DFT results

## Ti2W in P21/m
r2SCAN results
DOS at EF: 1.19 per eV per atom

## CaNi5 in Imma
r2SCAN results
DOS at EF: 0.87 per eV per atom

## MgPd2CuH in P4/mmm
r2SCAN results
DOS at EF: 0.14 per eV per atom

## CoRuS4 in P21/c
r2SCAN results
DOS at EF: 0.073 per eV per atom

## Y2Pt4AgGa3 in P-4m2
r2SCAN results
DOS at EF: 0.42 per eV per atom

## ScZr2Rh9 in P4/mmm
r2SCAN results
DOS at EF: 0.91 per eV per atom

## Tl3Cr2HfS6 in C2/m
r2SCAN results
DOS at EF: 0.19 per eV per atom

## MoCr3Pd12 in P4/mmm
r2SCAN results
DOS at EF: 0.95 per eV per atom